Simulation summary

formula & space group & case & functional & result \\
\hline
orthorhombic Sr2La2O5 & Cmce, #64 & mobile holes (h⁺) & HSE06 with spin–orbit coupling & thermoelectric power at 900 K and a carrier density of 1e+18 cm⁻³ 784 μV K⁻¹; thermoelectric power at 900 K and a carrier density of 1e+19 cm⁻³ 586 μV K⁻¹; thermoelectric power at 900 K and a carrier density of 1e+20 cm⁻³ 388 μV K⁻¹; thermoelectric power at 900 K and a carrier density of 1e+21 cm⁻³ 196 μV K⁻¹ \\
tetragonal CaMg4Pt2 & P42/mnm, #136 & - & r2SCAN meta-GGA & absorption cross section per unit volume of a small sphere in water from 400 to 700 nm 25 μm²/μm³; absorption cross section per unit volume of a small sphere in water from 700 to 1350 nm 4.2 μm²/μm³ \\
orthorhombic Ba3Ag11 & Immm, #71 & - & r2SCAN meta-GGA & reflectance at 450 nm 58 %; reflectance at 550 nm 60 %; reflectance at 633 nm 63 %; reflectance at 650 nm 65 % \\
hexagonal Zr4GaPN2 & P-6m2, #187 & - & r2SCAN meta-GGA & per-atom electron population of the occupied Zr(4d) states 2.8; occupied Zr 4d band centre relative to E_F -3.20 eV; per-atom electron population of the occupied Ga(4s) states 1.2; occupied Ga 4s band centre relative to E_F -6.26 eV; per-atom electron population of the occupied Ga(4p) states 2.2; occupied Ga 4p band centre relative to E_F -2.37 eV \\
celestine (SrSO4) & - & mobile holes (h⁺) & HSE06 with spin–orbit coupling & thermoelectric power at 900 K and a carrier density of 1e+18 cm⁻³ 855 μV K⁻¹; thermoelectric power at 900 K and a carrier density of 1e+19 cm⁻³ 656 μV K⁻¹; thermoelectric power at 900 K and a carrier density of 1e+20 cm⁻³ 458 μV K⁻¹; thermoelectric power at 900 K and a carrier density of 1e+21 cm⁻³ 262 μV K⁻¹ \\
monoclinic CaAuScSe3 & P21/m, #11 & - & r2SCAN meta-GGA & DOS at the Fermi level 0.031 per eV per atom \\
monoclinic Ag3SF & P21/c, #14 & - & r2SCAN meta-GGA & electron effective mass m_e* at 4° from c 0.46 m0; electron mass parallel to the b-axis 0.77 m0; electron mass in a direction 4° away from the perpendicular to the b–c plane 1.1 m0 \\
rhombohedral NdPaC2 & R-3m, #166 & - & HSE06 hybrid DFT & mean atomic volume 17.5 Å3/atom \\
tetragonal K4U3MoO12 & I4/mmm, #139 & - & r2SCAN+U & absolute difference between majority- and minority-spin VBM energies 1.27 eV; opposite-spin conduction band edge above the CBM 0.02 eV \\
Cs2Ce4Cu4S9 & C2/m & - & r2SCAN meta-GGA & minimum Cu–S interatomic distance 2.27 Å; minimum Ce–S interatomic distance 2.80 Å; minimum Cs–S interatomic distance 3.44 Å \\
Mg4Rh & I4/m & - & r2SCAN meta-GGA & elastic tensor component C11 88.8 GPa; elastic tensor component C12 18.2 GPa; elastic tensor component C13 41.1 GPa; elastic tensor component C33 127 GPa; elastic tensor component C44 57.7 GPa; elastic tensor component C66 33.0 GPa \\
orthorhombic Sr2Sn & Pnma, #62 & (100) facet, outermost layer Sr, subsurface Sr and 2 Sn, from the bulk band edges & HSE06 hybrid DFT & surface ionisation energy 2.35 eV \\